Simulation summary

With r2SCAN meta-GGA, we obtain for KIn(CO3)2 (R-3) a F$_{vib}$(50 K) of 100 meV per atom, a F$_{vib}$(100 K) of 98 meV per atom, a F$_{vib}$(200 K) of 88 meV per atom, a F$_{vib}$(298 K) of 72 meV per atom, a F$_{vib}$(600 K) of -9 meV per atom and a F$_{vib}$(1000 K) of -166 meV per atom. Calculations on HgTe (F-43m) with r2SCAN+rVV10 yield a F$_{vib}$(50 K) of 12 meV per atom, a F$_{vib}$(100 K) of 0.0 meV per atom, a F$_{vib}$(200 K) of -39 meV per atom, a F$_{vib}$(298 K) of -90 meV per atom, a F$_{vib}$(600 K) of -292 meV per atom and a F$_{vib}$(1000 K) of -618 meV per atom.